crystal  space group  system  method  remark  result
ordered In0.5Ga0.25Al0.25N  P3m1, trigonal  -  PBEsol  -  formation enthalpy -0.42 eV/atom
interface of MgZnO (Mg content 18.75%) with ZnO, (0001) orientation, at the in-plane lattice constant of Mg$_{0.1875}$Zn$_{0.8125}$O  -  -  HSE06 + spin-orbit coupling  this method failed a lab check: barrier for holes  valence-band offset (Mg$_{0.1875}$Zn$_{0.8125}$O minus ZnO) -0.116 eV
SiSe  Cmc21  -  r2SCAN+rVV10 and r2SCAN  -  highest electromechanical coupling k² in the thickness-shear mode 1.1 %; highest e$_{31}$,f under substrate clamping 0.18 C m⁻²; maximum thin-film energy harvesting figure of merit 0.4 GPa
InGeSe  R-3m  In vacancy ($\mathrm{V_{In}}$)  r2SCAN+rVV10 with HSE06 band edges  further charges may be stable  acceptor ionization energy (0/1-) 0.02 eV; (0/1-) CTL below the CBM 0.72 eV